First-principles data

Task: estimate the r2SCAN result for hexagonal BO₄SrY [No. 189].
Answer: net moment 0.00 μB per atom